DFT results

Calculations on Ti2Ge (titanium germanide) (I4/mcm) with DFT (LDA) yield a volume of the unit cell (12 atoms) of 184.0 Å³.